Simulation summary

According to HSE06, NASICON-type PbTi4(PO4)6 has a theoretical least direct gap of 4.55 eV and a theoretical band gap with spin-orbit coupling of 4.53 eV.
At the r2SCAN level, Ba2IrAuGe [No. 129] shows a bulk modulus of 36 GPa.
At the r2SCAN+rVV10 level, CsHoSnCl6 [No. 149] shows an electrons per atom (filled shells, Cs 5p) of 6.0, a band centre from the valence band top (filled shells, Cs 5p) of -6.94 eV, an electrons per atom (filled shells, Ho 5d) of 1.7, an electrons per atom (filled shells, Sn 5s) of 2.0, a band centre from the valence band top (filled shells, Sn 5s) of -4.17 eV and an electrons per atom (filled shells, Sn 5p) of 1.3.
According to r2SCAN, CoGa2Se4 [No. 82] (temp. 600 K) has a frequency below which heat is carried in 100 nm grains (50%) of 49 cm-1 and a frequency below which heat is carried in 100 nm grains (90%) of 93 cm-1.
At the MS-PBEl level, the ZrCr6Ge6(10-11) surface [No. 191] (11.5 Å thick) shows a work function of 4.48 eV.
At the HSEsol level, TlAsS2 [P21/c] shows an energy of formation of -0.28 eV per atom.
According to SevenNet-0 (machine-learned potential), Co3Cd2 [P4/mmm] (remark: doubtful: it relaxed to a cell whose proportions differ from the given one's by over 8%) has a shear modulus (Hill average) of 44.77 GPa, a Young's modulus (Hill average) of 118.8 GPa, an elastic constant C11 of 197.8 GPa, an elastic constant C12 of 80.80 GPa, an elastic constant C13 of 91.54 GPa and an elastic constant C33 of 127.3 GPa.
At the r2SCAN+rVV10 level, PaBrCl3 [No. 12] shows a net moment of 0.00 μB per atom.
At the r2SCAN level, NZP-type CdZr4(PO4)6 shows a static permittivity of 9.1.
According to r2SCAN+rVV10, Cu(111) grown on KAuO2(011) has a shortest distance across of 1.98 Å and an interface dipole of 0.881 eV.
According to r2SCAN, Au2AlGaS4 [No. 82] (remark: without LO-TO splitting) has a top optical phonon of 426 cm⁻¹.
According to vdW-DF-cx, silicon ditelluride [No. 164] has a net moment of 0.00 μB per atom.